DFT results

compound	symmetry	theory	remark	result
Cu2ZnSnS4	I-42m	r2SCAN+D3(BJ)-ATM	-	unit cell volume (Z = 2) 313.1 Å³
double perovskite Ba2MgMoO6	-	r2SCAN meta-GGA	-	unit cell volume 530.8 Å³; number of formula units Z 4
TiNbCr4	F-43m	revTPSS	-	unit cell volume (24 atoms) 317.4 Å³; volume per atom 13.23 Å³
MgHgZn2Te4	R3m	GGA-PBEsol	-	unit cell volume (hexagonal axes) 739.8 Å³; number of formula units Z 3
SnGeO4	P-421m	r2SCAN+rVV10	-	unit cell volume 127.0 Å³; number of formula units Z 2
Hf2ReS3Se3	Cm	rVV10	-	unit cell volume 402.2 Å³; number of atoms in the cell 18
ZnSiAsP	I212121	HSE06 hybrid DFT	-	unit cell volume 325.3 Å³; number of atoms in the cell 16
BeCu2SnS4	I-4	GGA-PBEsol	-	unit cell volume (Z = 2) 287.5 Å³; volume per atom 17.97 Å³
ZnSb2	Pna21	r2SCAN meta-GGA	-	unit cell volume (Z = 4) 373.9 Å³
FeIr7	Fm-3m	MACE-MPA-0 (machine-learned potential)	not the ground state	unit cell volume (Z = 4) 455.8 Å³
Ti2Ru3Ni2Al3	C2/m	MACE-MPA-0 (machine-learned potential)	-	unit cell volume 270.1 Å³; number of atoms in the cell 20
CaBiO2Cl	P21/m	MACE-MPA-0 (machine-learned potential)	-	unit cell volume 204.7 Å³; number of atoms in the cell 10
YAlN2	P2/m	r2SCAN meta-GGA	-	unit cell volume 140.2 Å³; number of formula units Z 3
PdAg4Sn	C2/m	MACE-MPA-0 (machine-learned potential)	-	unit cell volume 219.1 Å³; number of atoms in the cell 12; volume per atom 18.26 Å³
Ca2Co2O5	Pnma	r2SCAN+U+rVV10	-	unit cell volume 423.0 Å³; number of formula units Z 4
YRuGa	P-6m2	DFT-LDA	-	unit cell volume 55.24 Å³; number of atoms in the cell 3
B2 TmCd	-	revTPSS	-	unit cell volume (2 atoms) 48.32 Å³
Mg2SnGeAs4	I-4	DFT-LDA	-	unit cell volume 405.8 Å³; number of formula units Z 2; volume per atom 25.36 Å³
LiAgZnSiSe4	I-4	HSE06 hybrid DFT	-	unit cell volume (16 atoms) 375.5 Å³; volume per atom 23.47 Å³
Ni3PtSi8	Pm-3m	GGA-PBEsol	-	unit cell volume (12 atoms) 165.9 Å³; volume per atom 13.83 Å³
PbGeTe2	R-3m	r2SCAN+rVV10	-	unit cell volume (hexagonal axes, Z = 3) 361.1 Å³
In2Al3Sb5	I-4m2	PET-MAD-S 1.6 (machine-learned potential)	-	unit cell volume (20 atoms) 631.9 Å³
Lu3Sn2Ge3	Cmcm	r2SCAN+rVV10	-	unit cell volume (Z = 4) 697.0 Å³
InWN3	P21/m	GGA-PBEsol	-	unit cell volume 152.4 Å³; number of formula units Z 2